First-principles data

According to PBEsol, monoclinic NbV₂Al₃ [C2/m] has a density of states within about 0.4 eV of the Fermi level of 0.660 states/eV per atom, a shear modulus (Hill average) of 69.46 GPa, a Young's modulus (Hill average) of 181.1 GPa, a highest zone-centre vibration of the computed cell of 375.2 cm⁻¹, an energy of mixing from VAl and NbAl in the Cmmm structure of 5.982 meV/atom and a Poisson's ratio (Hill average) of 0.303.
At the r²SCAN level, orthorhombic LaAuGa₂ [Cmcm] shows a density of states within about 0.4 eV of the Fermi level of 0.325 states/eV per atom, a shear modulus (Hill average) of 42.80 GPa, a Young's modulus (Hill average) of 110.1 GPa, a Poisson's ratio (Hill average) of 0.286, a longitudinal speed of sound in a polycrystal of 3.898 km/s and a transverse speed of sound in a polycrystal of 2.132 km/s.
At the optB88-vdW level, neutral ruthenium on the arsenic site in ThCr2Si2-type BaRu₂As₂ (supercell of 25 atoms) shows a density of states within about 0.4 eV of the Fermi level of 0.728 states/eV per atom.
According to rev-vdW-DF2, neutral interstitial boron in tetragonal RuIr₆Ga [P4/mmm] (supercell of 32 atoms) has a density of states within about 0.4 eV of the Fermi level of 0.687 states/eV per atom.
According to r²SCAN, RuFe2AlC [P4/mmm] (spins up-up-down) has a density of states within about 0.4 eV of the Fermi level of 0.573 states/eV per atom, a spin polarisation near the Fermi level of -6.04 % and a largest spin moment on one atom of 2.233 μB.
At the HSE12 level, a neutral antimony-site vacancy in monoclinic La₄SbAs₂Te [P2/m] (supercell of 32 atoms) shows a density of states within about 0.4 eV of the Fermi level of 0.321 states/eV per atom.
According to PBEsol, a tin substitutional on aluminum (site 3 of 4) in rhombohedral Al₄Hf₂ZrC₆ [R3m] (1/16 substitution) has a density of states within about 0.4 eV of the Fermi level of 0.134 states/eV per atom.
At the HSE06 level, HfZrV6Ge4 [Amm2] (-1.2% biaxial strain in the (001) plane) (remark: doubtful: the average over energy may be far from the value at the Fermi level itself, and can even change the other way) shows a density of states within about 0.4 eV of the Fermi level of 0.298 states/eV per atom.
At the vdW-DF3-opt2 level, Nb6MoPd [Pmmm] shows a density of states within about 0.4 eV of the Fermi level of 0.868 states/eV per atom.
According to HSE06, Al substituting for Zn (next to 10 Zn) in MgHfZn11 [P-1] (1 in 22) has a density of states within about 0.4 eV of the Fermi level of 0.200 states/eV per atom.
According to HISS, trigonal Ti₅V₇ [P-3m1] has a density of states within about 0.4 eV of the Fermi level of 1.261 states/eV per atom.
According to r²SCAN, a tantalum substitutional on ruthenium in B2 ruthenium aluminide [Pm-3m] (1/16 substitution) has a density of states within about 0.4 eV of the Fermi level of 0.569 states/eV per atom.